With HISS+SOC, we obtain for BiSbV2O8 [P2] (+4.5% biaxial strain parallel to (100)) a calculated smallest valence-to-conduction band gap at the same k-point of 3.907 eV.

Calculations on SrCaNi2O4 [I4/mmm] with PET-OMat-S (machine-learned potential) (remark: without LO-TO splitting) yield a highest Γ-point phonon frequency of 589 cm⁻¹.

With r2SCAN+rVV10, we obtain for Mg(0001) on LaScO3(001) (orthorhombic perovskite structure) (remark: this method failed a lab check: a work of adhesion's change between two substrates) a work of separation W_sep of 1.01 J m⁻², a metal–substrate work of adhesion W_a (not exceeding 2σ_metal) of 1.01 J m⁻² and a contact angle of 59 °.

With BEEF-vdW, we obtain for 3R-MoS2 [R3m] (+3% uniaxial strain along [11-20], other dimensions held) a ΔE vs. the undeformed cell of 9.485 meV atom⁻¹ and a uniaxial stress σ (positive in tension) of 5.251 GPa.

With HSE06, we obtain for VMoSi3C5 [P3m1] (using the TaMoSi3C5 cell parameters) an electronic DOS in a window of about ±0.2 eV centered on the Fermi energy of 0.196 states/eV per atom.

Calculations on MgCrSiO5 [C2/c] with r2SCAN+U yield an energy separation to the next valence band of the same spin of 0.00 eV.

With r2SCAN+rVV10, we obtain for CuBe2GaTe4 [I-42m] (300 K) a phonon frequency below which 50% of the heat is carried of 48 cm⁻¹ and a phonon frequency below which 90% of the heat is carried of 92 cm⁻¹.

Calculations on P42/mnm ZnF2(101) on I4/mmm Bi2O2Se(112) with r2SCAN+rVV10 with HSE06 band edges yield a VBO (ZnF2 relative to Bi2O2Se) of -3.70 eV.

Calculations on Ti2Nb2RuAl7 [Imm2] with TASK yield an electronic DOS in a window of about ±0.4 eV centered on the Fermi energy of 0.480 states/eV per atom.

Calculations on a film of CaTe(100) on BaSi2O5(100) with r2SCAN+rVV10 with HSE06 band edges yield a VBO (CaTe relative to BaSi2O5) of 3.92 eV and a CBO (CaTe relative to BaSi2O5) of -0.741 eV.

Calculations on Rb4Y3PaSe8 [R-3m] with r2SCAN+rVV10 yield a magnetisation μ_0M of 0.044 T and a Fermi-level spin polarization of 68 %.

With r2SCAN + SOC, we obtain for CsKThBr6 [P-31c] a valence-band spin splitting Δ_v of 0.00 meV, a valence-band linear Rashba/Dresselhaus spin-splitting coefficient of 0.00 eV Å, a conduction-electron spin splitting of 0.00 meV and a spin-splitting coefficient α for conduction electrons of 0.00 eV Å.

Calculations on VOF2 [P1] with r2SCAN+U yield an E_form of -2.86 eV atom⁻¹.

Calculations on K3GeO3(NH2) [P-1] with r2SCAN yield a Fröhlich coupling constant α for electrons of 2.89, an electron polaron binding energy E_p of 125 meV, a polaron-renormalized electron effective mass of 0.81 m₀, a hole–LO-phonon Fröhlich coupling α_h of 14.8 and an effective LO phonon energy ħω_LO of 41 meV.

Calculations on Mn4AlSiC2 [P-6m2] with r2SCAN yield a Mn–C nearest-neighbor distance of 1.96 angstrom, a Mn–Si nearest-neighbor distance of 2.51 angstrom and a Mn–Al nearest-neighbor distance of 2.67 angstrom.

With r2SCAN, we obtain for TeO3 [Pna21] an energy separation between the two highest valence bands of 0.00 eV.